{"compound": "K4GaAl2Si3O12Br", "space_group": "Cc, no. 9", "method": "HSE06", "calculated energy band gap [eV]": 5.8}
{"compound": "C17H13NO5", "space_group": "P-1, no. 2", "method": "HSE06", "calculated energy band gap [eV]": 2.7}
{"compound": "Sc2GeO5", "space_group": "C2/c", "method": "HSE06", "calculated energy band gap [eV]": 6.2}
{"compound": "Sr2EuS3", "space_group": "P-3m1", "method": "HSE06", "calculated energy band gap [eV]": 1.3}
{"compound": "Ti2Ni2SiGe", "space_group": "P21/m", "method": "PBEsol", "calculated energy band gap [eV]": 0.0}
{"compound": "Cs2Sn2Sb2Te", "space_group": "C2/m, no. 12", "method": "HSE06", "calculated energy band gap [eV]": 0.0}
{"compound": "Ta3WCN2", "space_group": "Imm2, no. 44", "method": "r2SCAN", "calculated energy band gap [eV]": 0.0}
{"compound": "Sr2H3Cl", "space_group": "P-3m1, no. 164", "method": "r2SCAN", "calculated energy band gap [eV]": 2.5}
{"compound": "TaAs", "space_group": "I41md, no. 109", "system": "+1% uniaxial strain along [001]", "method": "PBEsol", "calculated energy band gap [eV]": 0.0}
{"compound": "C12H8N4O", "space_group": "Fdd2", "method": "HSE06", "calculated energy band gap [eV]": 4.5}
{"compound": "Co3Au3Sn2", "space_group": "Pm", "system": "+2% uniaxial strain along [010], other dimensions held", "method": "HSE12s", "calculated energy band gap [eV]": 0.0}
{"compound": "Sn2O3", "space_group": "R-3, no. 148", "method": "HSE06", "calculated energy band gap [eV]": 3.2}